Calculated properties

According to r²SCAN, hexagonal AsCHfTa (P6_3mc, #186) has an imaginary dielectric function ε2 (interband only) at 0.5 eV of 56, an imaginary dielectric function ε2 (interband only) at 0.75 eV of 44, an imaginary dielectric function ε2 (interband only) at 1 eV of 37, an imaginary dielectric function ε2 (interband only) at 1.25 eV of 32, an imaginary dielectric function ε2 (interband only) at 1.5 eV of 28 and an imaginary dielectric function ε2 (interband only) at 2 eV of 18.

At the r²SCAN level, tetragonal Ag3Ba2Ge4In (P-4m2, #115) shows an imaginary dielectric function ε2 (interband only) at 0.5 eV of 65, an imaginary dielectric function ε2 (interband only) at 0.75 eV of 28, an imaginary dielectric function ε2 (interband only) at 1 eV of 18, an imaginary dielectric function ε2 (interband only) at 1.25 eV of 13, an imaginary dielectric function ε2 (interband only) at 1.5 eV of 13 and an imaginary dielectric function ε2 (interband only) at 2 eV of 15.